First-principles data

According to DFT (r2SCAN), CuMnNi2 [No. 15] (remark: not the ground state) has a magnetic moment of 4.96 μB/formula unit.